DFT results

Compound & Space group & Case & Method & Result \\
\hline
tetragonal As3Ba2F2Sr4 & I4/mmm, tetragonal & - & r2SCAN+rVV10 & mean interband ε2 from 800 to 2500 nm 2.7 \\
Hf2ON2 & P1 & - & r2SCAN meta-GGA & electron density of states mass 0.68 m_e; effective density of conduction states at 300 K 1.4e+19 per cm³; distance to the next conduction band 0.63 eV; hole mass 4.0 m_e; hole density of states mass 6.6 m_e; effective density of valence states at 300 K 4.3e+20 per cm³ \\
BaGaN & C2/m & (20-1) surface, ending in half a plane of Ba over Ba & r2SCAN meta-GGA & work function 2.33 eV \\
HfGeMoO6 & P42nm & - & r2SCAN+U & gap slope with pressure 0.9 meV/GPa; computed gap slope with log volume -0.21 eV; computed least direct gap slope with log volume -0.32 eV; log moment slope with log volume 0.23; hydrostatic bulk modulus 241 GPa \\
triclinic C2H5KN3O3PS2 & P-1, triclinic & - & r2SCAN+rVV10 & elastic constant (C11) 31.7 GPa; elastic constant (C12) 14.5 GPa; elastic constant (C13) 12.3 GPa; elastic constant (C22) 23.9 GPa; elastic constant (C23) 7.9 GPa; elastic constant (C33) 30.2 GPa \\
B2 InNi(100) & - & outermost layer a half layer of In, subsurface Ni & r2SCAN meta-GGA & surface energy 1.56 J/m² \\
AgBiSe2 & P-3m1 & - & r2SCAN+rVV10 & mean Bader basin volume (Ag) 19.3 Å³; mean Bader basin volume (Bi) 23.4 Å³; mean Bader basin volume (Se) 28.2 Å³ \\
tetragonal SnY5Zn2 & I4/mcm, tetragonal & - & r2SCAN meta-GGA & mean Bader basin volume (Y) 19.9 Å³; mean Bader basin volume (Zn) 32.1 Å³; mean Bader basin volume (Sn) 45.0 Å³ \\
IrCuGa4 & P4/mmm & - & r2SCAN meta-GGA & resistivity times mean free path, ρλ (along c) 9.645 10⁻¹⁶ Ω m² \\
monoclinic GePRh2 & P21/c, monoclinic & - & r2SCAN meta-GGA & states at the Fermi level per eV per atom of its element (Rh 4d) 0.16; states at the Fermi level per eV per atom of its element (Ge 4s) 0.021; states at the Fermi level per eV per atom of its element (Ge 4p) 0.090; states at the Fermi level per eV per atom of its element (P 3p) 0.12 \\
orthorhombic CuGa2Ir2ZnZr3 & Amm2, orthorhombic & - & r2SCAN meta-GGA & elastic constant (C11) 151 GPa; elastic constant (C12) 150 GPa; elastic constant (C13) 151 GPa; elastic constant (C22) 246 GPa; elastic constant (C23) 91.9 GPa; elastic constant (C33) 254 GPa \\
orthorhombic Br5Rb2Ti & Pmmm, orthorhombic & - & HSE06 hybrid DFT & sizes of the largest moments within atomic spheres (Ti) 0.86 μB \\
rhombohedral LaCuO2 (01-12)/orthorhombic Cu2CdGeS4 (010) & - & - & r2SCAN+rVV10 with HSE06 band edges & valence offset (film less substrate) -0.74 eV; conduction offset (film less substrate) 1.38 eV \\
Zn2TeSe & P-4m2 & - & r2SCAN meta-GGA & band gap's slope at 300 K (by thermal expansion) -0.08 meV/K; band gap's zero point shift (by thermal expansion) -11 meV; band gap's shift at 300 K (by thermal expansion) -26 meV \\
monoclinic HfO4V & C2/m, monoclinic & Bi_V defect, substituted fraction x = 1/6 & B3LYP & computed widest gap near the Fermi level 2.598 eV; computed gap between filled and empty levels 2.598 eV; net spin moment of the cell 4 μB; largest spin moment on one atom 0.792 μB \\
Sr(OH)2 & Pnma & - & MACE-MPA-0 (a learned potential that was trained on PBE), at its own relaxed structure and not DFT's & volume 12.3 Å³ per atom \\
rhombohedral CeS8Tl4Y3 & R-3m, rhombohedral & - & r2SCAN+rVV10 & electron effective mass 1.30 electron masses \\
RbTlSnSe3 & C2/m & - & r2SCAN+rVV10 & energy above hull 46 meV/atom; cohesive energy 3.19 eV/atom; density 5.27 g/cm³; formation energy with spin-orbit coupling -0.705 eV/atom \\
orthorhombic BaCuMg2S4 & Cmcm, orthorhombic & - & r2SCAN meta-GGA & field gradient Vzz (Ba) -3.43 ×10²¹ V/m²; field gradient's asymmetry (Ba) 0.77; quadrupole coupling size (Ba) 19.6 MHz; highest NQR line (Ba) 10.7 MHz; field gradient Vzz (Cu) -3.31 ×10²¹ V/m²; field gradient's asymmetry (Cu) 0.78 \\
rhombohedral Al3Cs2F12Rb & R-3m, rhombohedral & - & r2SCAN meta-GGA & field gradient Vzz (Cs) -6.41 ×10²¹ V/m²; field gradient's asymmetry (Cs) 0.00; quadrupole coupling size (Cs) 0.532 MHz; highest NQR line (Cs) 0.114 MHz; field gradient Vzz (Rb) 1.12 ×10²¹ V/m²; field gradient's asymmetry (Rb) 0.00 \\
monoclinic C4Nb5TaV2 & Pm, monoclinic & neutral Ta_Nb defect (site 1 of 5), calculated in a cell of 24 atoms & r2SCAN+D3(BJ) & density of states within about 0.4 eV of the Fermi level 0.411 states/eV per atom \\
GaAlO3 & R32 & electrons & HSE06+SOC & highest power factor over relaxation time (300 K) 2.4 ×10¹⁰ W/(m K² s); highest power factor over relaxation time (600 K) 6.7 ×10¹⁰ W/(m K² s); highest power factor over relaxation time (900 K) 12 ×10¹⁰ W/(m K² s) \\
BaY2GeN4 & Cmcm & - & r2SCAN meta-GGA & rms displacement along one axis at 298 K (Ba) 0.083 Å; rms displacement along one axis at 298 K (Y) 0.061 Å; rms displacement along one axis at 298 K (Ge) 0.058 Å; rms displacement along one axis at 298 K (N) 0.077 Å \\
MgLaPd2Zn & I-4m2 & (100) surface, 8.0 Å film & r2SCAN meta-GGA & computed band gap 0.00 eV \\
MnFeAl2 & Pmmm & - & r2SCAN meta-GGA & elastic constant (C44) 110 GPa; elastic constant (C55) 96.7 GPa; elastic constant (C66) 108 GPa \\
orthorhombic Mg3Nb2O8 & Cmce, orthorhombic & n-type carriers & r2SCAN+SOC & Seebeck coefficient at 900 K (doping 1e+18 per cm³) -831 μV/K; Seebeck coefficient at 900 K (doping 1e+19 per cm³) -633 μV/K; Seebeck coefficient at 900 K (doping 1e+20 per cm³) -435 μV/K; Seebeck coefficient at 900 K (doping 1e+21 per cm³) -241 μV/K \\
monoclinic IrLiO6Sr3(110) & C2/c, monoclinic & outermost layer Sr, subsurface O, from the bulk band edges & r2SCAN meta-GGA & surface electron affinity 2.23 eV \\
triclinic C19H14IN & P-1, triclinic & - & r2SCAN+rVV10 & energy above hull 210 meV/atom; cohesive energy 5.27 eV/atom; density 1.75 g/cm³; formation energy with spin-orbit coupling 0.033 eV/atom \\
orthorhombic As3In4Sb & Pmn21, orthorhombic & - & r2SCAN+rVV10 & volume 29.6 Å³ per atom \\
rhombohedral CrNb4 & R-3m, rhombohedral & - & r2SCAN meta-GGA & density of states within about 0.2 eV of the Fermi level 1.059 states/eV per atom \\
AuIn5 & P4/mmm & - & HSE06 hybrid DFT & computed band gap 0.00 eV \\
hexagonal Mg5Rh2 & P63/mmc, hexagonal & - & r2SCAN meta-GGA & resistivity times mean free path along worst axis 27.7 ×10⁻¹⁶ Ω m² \\